Calculated properties

formula  space group  case  functional  result  observed
tetragonal Ba2Pt3AuGa4  P-4m2  -  r²SCAN  N(EF) with SOC 0.53 per eV per atom  -
monoclinic NaUI6  C2  -  r2SCAN+U  K/G 1.92; longitudinal sound velocity vL 1.58 km s⁻¹; shear sound velocity 0.88 km s⁻¹; Debye sound velocity vD 0.98 km s⁻¹; characteristic Debye temperature Θ 82 K; minimum lattice thermal conductivity 0.15 W m⁻¹ K⁻¹  -
HfTiSi  Pnma  (010) surface, 5.5 Å film  PBEsol  surface energy σ 2.4 J/m2  -
triclinic FeVO4  P-1  -  r2SCAN+U  ρ 3.64 g/cm^3; energy relative to competing phases 0 meV per atom  density 3.68 g/cm³